We ran r²SCAN on a dilute Mn solute in LaRu2As2 [I4/mmm] (remark: it replaces Ru; with a chemical potential of 0.0 eV for the replaced atom) and found that its heat of solution from its element is 0.43 eV.
We ran r²SCAN on a dilute Si solute in HfAl4C4 [P-3m1] (remark: it replaces Al; with a chemical potential of -0.39 eV for the replaced atom) and found that its heat of solution from its element is -1.34 eV.
When a dilute In solute in La4Rh3 [I-43d] is calculated with r²SCAN (remark: it replaces Rh; with a chemical potential of -1.44 eV for the replaced atom), the heat of solution from its element is -0.44 eV.
When a dilute Ta solute in Y5Sn3 [P63/mcm] is calculated with r²SCAN (remark: it replaces Y; with a chemical potential of -0.72 eV for the replaced atom), the heat of solution from its element is 1.56 eV.
We ran r²SCAN on a dilute substitutional boron impurity at the germanium site in chromium monogermanide [P213] (remark: with a chemical potential of 0.0 eV for the replaced atom) and found that its heat of solution from its element is 1.30 eV.
When a dilute Au solute in Mn5SiB2 [I4/mcm] is calculated with r²SCAN (remark: it replaces Si; with a chemical potential of -1.13 eV for the replaced atom), the heat of solution from its element is 1.84 eV.
When a dilute Se solute in eta2-CuAl is calculated with r²SCAN (remark: it replaces Al; with a chemical potential of -0.26 eV for the replaced atom), the heat of solution from its element is 1.31 eV.
When a dilute O solute on N's site in rock-salt HfN [Fm-3m] is calculated with r²SCAN (remark: with a chemical potential of -3.23 eV for the replaced atom), the heat of solution from its element is -4.20 eV.
When a dilute Sn solute in NbNiP [Pnma] is calculated with r²SCAN (remark: it replaces P; with a chemical potential of -1.51 eV for the replaced atom), the heat of solution from its element is 1.32 eV.
We ran r²SCAN on a dilute Sn solute in ThSi2-type yttrium disilicide [I41/amd] (remark: it replaces Si; with a chemical potential of 0.0 eV for the replaced atom) and found that its heat of solution from its element is 1.07 eV.
When a dilute Ge solute in Mo2Ga2C [P63/mmc] is calculated with r²SCAN (remark: it replaces Ga; with a chemical potential of -0.18 eV for the replaced atom), the heat of solution from its element is -0.11 eV.
When a dilute Sn solute in ZrAl8C7 [R-3m] is calculated with r²SCAN (remark: it replaces Al; with a chemical potential of -0.39 eV for the replaced atom), the heat of solution from its element is 1.91 eV.
When a dilute Ca solute in tetragonal tungsten disilicide is calculated with r²SCAN (remark: it replaces W; with a chemical potential of -0.94 eV for the replaced atom), the heat of solution from its element is 3.20 eV.
We ran r²SCAN on a dilute Sr solute in Nb3Al2C [P4132] (remark: it replaces Nb; with a chemical potential of -0.46 eV for the replaced atom) and found that its heat of solution from its element is 4.26 eV.
When a dilute Ta solute in dihafnium silicide [I4/mcm] is calculated with r²SCAN (remark: it replaces Hf; with a chemical potential of -0.52 eV for the replaced atom), the heat of solution from its element is -0.27 eV.
When a dilute Sn solute in WRu7 [P-6m2] is calculated with r²SCAN (remark: it replaces Ru; with a chemical potential of -0.01 eV for the replaced atom), the heat of solution from its element is 0.72 eV.
We ran r²SCAN on a dilute Ga solute in TiGeSi [C2/c] (remark: it replaces Si; with a chemical potential of -0.27 eV for the replaced atom) and found that its heat of solution from its element is -0.04 eV.
When a dilute Hf solute in Ca2W2N5 [C2/m] is calculated with r²SCAN (remark: it replaces W; with a chemical potential of -0.99 eV for the replaced atom), the heat of solution from its element is -3.81 eV.
We ran r²SCAN on a dilute substitutional fluorine impurity at the sulfur site in niobium monosulfide [P-6m2] (remark: with a chemical potential of -2.21 eV for the replaced atom) and found that its heat of solution from its element is -2.08 eV.
When a dilute Mg solute in L12 FeNi3 [Pm-3m] is calculated with r²SCAN (remark: it replaces Fe; with a chemical potential of -0.51 eV for the replaced atom), the heat of solution from its element is -0.30 eV.
We ran r²SCAN on a dilute Co solute in Ti3SiN [Cmcm] (remark: it replaces Si; with a chemical potential of -2.0 eV for the replaced atom) and found that its heat of solution from its element is -0.09 eV.
When a dilute Se solute in ScMn6Sn6 [P6/mmm] is calculated with r²SCAN (remark: it replaces Sn; with a chemical potential of -0.03 eV for the replaced atom), the heat of solution from its element is -0.86 eV.
When a dilute Ru solute in L12 TiAl3 [Pm-3m] is calculated with r²SCAN (remark: it replaces Al; with a chemical potential of -0.22 eV for the replaced atom), the heat of solution from its element is -1.92 eV.
When a dilute Si solute in HoMn4Al8 [I4/mmm] is calculated with r²SCAN (remark: it replaces Al; with a chemical potential of -0.23 eV for the replaced atom), the heat of solution from its element is -0.17 eV.